First-principles data

revPBE gives monazite EuPO4 an elastic constant C33 of 97.5 GPa, an elastic constant C44 of 39.8 GPa and an elastic constant C66 of 40.6 GPa.
DFT (PBEsol) predicts that Zn2SeTe in I-42d has an elastic constant C33 of 79.46 GPa, an elastic constant C44 of 35.74 GPa, a Poisson's ratio (Hill average) of 0.302, a longitudinal speed of sound in a polycrystal of 4.065 km/s, a transverse speed of sound in a polycrystal of 2.163 km/s and an elastic Debye temperature of 245.9 K.
optB86b-vdW predicts that rock-salt SnTe in Fm-3m has an elastic constant C33 of 128 GPa, an elastic constant C44 of 16.2 GPa and an elastic constant C66 of 16.2 GPa. Experiment gives it a C44 of 11.72 GPa (298 K).
DFT (PBEsol) predicts that V7Fe in I4/mmm has an elastic constant C33 of 336.9 GPa, an elastic constant C44 of 36.17 GPa, a Poisson's ratio (Hill average) of 0.380, a longitudinal speed of sound in a polycrystal of 6.448 km/s, a transverse speed of sound in a polycrystal of 2.836 km/s and an elastic Debye temperature of 411.6 K.